Simulation summary

| crystal | symmetry | system | method | remark | result |
|---|---|---|---|---|---|
| alpha-Al2O3 | R-3c, No. 167 | Zr–C defect pair (Zr_Al–C_Al) | HSE06 | C_Al–Zr_Al(-2) has rearranged away from the named sites; the host may rearrange around C_Al–Zr_Al(-2) | net spin moment (charge -2) 0 μB |
| TlPbBiCl6 | P-31c | - | r²SCAN+rVV10 shifted to the HSE06 gap | - | refractive index at long wavelengths 1.99; electronic permittivity 3.97; refractive index at 589 nm 2.07; birefringence at long wavelengths 0.033; birefringence at 589 nm 0.034; Abbe number 18 |
| rhombohedral Ag3Sc3TiS8 | R-3m, No. 166 | - | r²SCAN | - | volume 20 Å³ per atom |
| TlBr | Cmcm | - | r²SCAN+rVV10 | - | isochoric specific heat at 298 K 0.174 J/(g K) |
| orthorhombic KLiPu2O4 | Cmcm, No. 63 | - | r²SCAN+U | - | computed least direct gap 0.90 eV; computed band gap with spin-orbit coupling 0.64 eV |
| monoclinic Pd4Au5Ga | C2/m, No. 12 | - | r²SCAN | - | mean Bader charge (Pd) -0.04 e; mean Bader charge (Au) -0.12 e; mean Bader charge (Ga) 0.74 e |
| SrLaInO4 | Pca21 | In on La's site | r²SCAN with HSE06 band edges | - | zero phonon line (hole capture at charge -2) 2.85 eV; relaxation energy (hole capture at charge -2) 1.27 eV; mean phonon energy (hole capture at charge -2) 37 meV; lower bound on the Huang Rhys factor (hole capture at charge -2) 34.0; classical barrier to nonradiative capture (hole capture at charge -2) 0.50 eV; emission peak if radiative (hole capture at charge -2) 1.59 eV |
| hexagonal Ti2Nb3Ru | P63/mmc, No. 194 | - | r²SCAN | - | superconducting temperature at other mu star (0.10) 0.47 K; superconducting temperature at other mu star (0.16) 0.00 K |
| rhombohedral ordered MgTe0.5Se0.5 | R3m, No. 160 | - | Boltzmann equation in r²SCAN+rVV10 | - | share of the lattice thermal conductivity that is tunnelling between modes at 300 K by the Boltzmann equation in r2SCAN 1.00 %; ratio of the best direction's lattice thermal conductivity to the worst's at 300 K by the Boltzmann equation in r2SCAN 1.26; lattice thermal conductivity in its worst direction at 300 K by the Boltzmann equation in r2SCAN 10.39 W/(m K); mean width of the phonons, as a share of their frequency, at 300 K by the Boltzmann equation in r2SCAN 0.80 %; mean lattice thermal conductivity at 300 K by the Boltzmann equation in r2SCAN 12.20 W/(m K) |
| 45.9SiO2–36.5TiO2–17.6Nb2O5 glass (mol%) | - | - | r²SCAN+rVV10 | a learned potential made the glass | electronic dielectric constant 3.48; static dielectric constant 11.6 |
| rock-salt YAs | Fm-3m, No. 225 | Cu at infinite dilution | r²SCAN | it replaces As | heat of solution at saturation 0.74 eV; change of volume -2.3 Å³ per solute atom |
| Zr5TiZn2In4 | I4/mmm | - | LDA | - | density of states within about 0.4 eV of the Fermi level 0.801 states/eV per atom |